Simulation summary

PbFCl-type SrIF by vdW-DF3-opt2 → cell volume V 156.8 Å³, number of atoms in the cell 6, volume per atom 26.14 Å³
CsNaLiP in R3m by OFR2 → unit cell volume (hexagonal axes) 357.0 Å³, number of atoms in the cell 12
NbFe2P2 in #62 by r2SCAN → unit cell volume (20 atoms) 244.0 Å³
Pt2SSe3 in #2 by optB88-vdW (remark: doubtful: it relaxed to a cell whose proportions differ from the given one's by over 8%) → unit-cell volume 258.9 Å³, number of formula units Z 2
Ti2Ni2IrPdAl2 in #115 by r2SCAN → volume of the unit cell 109.4 Å³, number of atoms in the cell 8
ZnSnO3 in Pnma by MACE-MPA-0 (machine-learned potential) → unit cell volume (Z = 4) 229.4 Å³, volume per atom 11.47 Å³
chalcopyrite CuAlTe2 by revTPSS → cell volume (Z = 4) 434.6 Å³, volume per atom 27.16 Å³
Sn2CO2 in I-4m2 by MACE-MPA-0+D3(BJ) (machine-learned potential) → unit-cell volume 148.4 Å³, number of formula units Z 2
211 MAX phase Ti2AlC by revTPSS → conventional cell volume 109.9 Å³, number of atoms in the cell 8
Ba2GaTaO6 in #225 by SCAN → unit cell volume (40 atoms) 522.4 Å³
NaIn2GaF6 in Fm-3m by r2SCAN → volume of the unit cell (40 atoms) 591.8 Å³
MgCd2Zn2O5 in #160 by HSE06 → cell volume V (hexagonal axes) 406.5 Å³, number of formula units Z 3